First-principles data

In$_{7}$PAs$_{6}$ (space group R3m), -1% uniaxial strain parallel to [11-20] / DFT (r2SCAN) / volume per atom 28.0 Å^3/atom
Rb$_{2}$CaPu$_{3}$O$_{12}$ (space group C2) / DFT (r2SCAN) / volume per atom 18.3 Å^3/atom